DFT results

1. ScNi4Cu8 (I4/mmm): r2SCAN colour parameter L* 82, a* value -2, b* coordinate in CIELAB colour space 1, chroma C* 2
2. AcRh₂Si (No. 63): r2SCAN electronic DOS at the Fermi energy 0.43 per eV per atom
3. Pd₃Au₁₂In (No. 123): r2SCAN formation enthalpy -0.10 eV atom⁻¹
4. Y3Ge4 (Cmcm): r2SCAN N_4d(E_F) of Y in states/(eV·Y atom) 0.40, N_4s(E_F) of Ge in states/(eV·Ge atom) 0.019, N_4p(E_F) of Ge in states/(eV·Ge atom) 0.15